Simulation summary

[r²SCAN] CaVFeO4 [Pnma]: net magnetic moment = 0.00 μB per formula unit
[r²SCAN] Li2BeO2 [I-42d]: total spin moment = 0.00 μB/formula unit
[PBEsol] NiCl [Fm-3m] (remark: another spin order may be lower): total magnetic moment = 0.98 μB per formula unit
[HSE06] Ge2As2O7 [P-1]: total magnetic moment = 0.00 μB/formula unit
[rev-vdW-DF2] PbMgSe2 [Pmmn]: total spin moment = 0.00 μB/formula unit
[optB88-vdW] Mn2Co2Ni2Au2N [Fmmm] (remark: another spin order may be lower): net magnetic moment per f.u. = 9.05 μB
[r²SCAN+U] kagome-staircase Ni3V2O8: total spin moment per formula unit = 2.00 μB
[PBEsol] Fe7WNi2 [Amm2] (remark: another spin order may be lower): net magnetic moment = 14.97 μB per formula unit
[r²SCAN+rVV10] LiInTe2 [Pna21]: net magnetic moment = 0.00 μB/formula unit
[r²SCAN+U] Cu5Al5GeO12 [Pm]: total spin moment = 0.00 μB per formula unit
[r²SCAN] Cr5Ge [P4/nmm]: net moment per formula unit = 2.00 μB
[r²SCAN] LaCuNb2O7Br [P4/mmm]: magnetic moment per formula unit = 0.00 μB
[LDA] NbCrTe5 [P21/m] (remark: other calculations of this phase find no net moment): net magnetic moment per f.u. = 2.80 μB
[r²SCAN] AgMg2InTe4 [P-42m]: total magnetic moment = 0.00 μB/formula unit
[r²SCAN+rVV10] Rh2VSn [I4/mmm] (remark: in its own antiferromagnetic order): total magnetic moment = 0.00 μB/formula unit
[r²SCAN+rVV10] TiTaBi2 [Cmce]: total magnetic moment per formula unit = 0.00 μB
[r²SCAN] La2Ir2O7 [Pnnm]: net magnetic moment = 0.00 μB per formula unit
[HSEsol] MnCu2SnTe3Se [Cm] (remark: another spin order may be lower): net magnetic moment = 5.00 μB per formula unit
[rev-vdW-DF2] Tl3Hf2Br9 [P63/m]: total magnetic moment = 0.00 μB/formula unit
[r²SCAN+D4] Hg5Al2I2Cl6 [P-1]: total spin moment = 0.00 μB/formula unit
[r²SCAN+U+rVV10] NaMg2MnBr8 [P2/m]: net moment = 0.00 μB/formula unit
[optB88-vdW] AgFeRh4Al2 [P4/mmm] (remark: another spin order may be lower): total spin moment = 4.37 μB per formula unit
[AM05] FePt3B2 [Fmm2] (remark: another spin order may be lower): magnetic moment per formula unit = 2.59 μB
[PBEsol+SOC] L12 TiCo3: total spin moment = 2.47 μB per formula unit
[r²SCAN] Nb3MoCo8 [P-4m2] (remark: another spin order may be lower): magnetic moment per formula unit = 14.21 μB
[r²SCAN+U] AgFe3O6 [P-31m]: net moment per formula unit = 3.0 μB
[r²SCAN] B19 MoIr [Pmma]: magnetic moment = 0.00 μB per formula unit
[r²SCAN] Cu11Sb3 [Amm2]: magnetic moment = 0.00 μB/formula unit
[r²SCAN+rVV10] HfSiTe [P4/nmm]: total magnetic moment = 0.00 μB/formula unit
[r²SCAN+rVV10] CsScInCl6 [P312]: net magnetic moment = 0.00 μB/formula unit
[r²SCAN] Fe3Co2Ga3 [Cmmm]: total magnetic moment = 9.14 μB per formula unit
[r²SCAN] Cu3As [P63/mmc]: magnetic moment per formula unit = 0.00 μB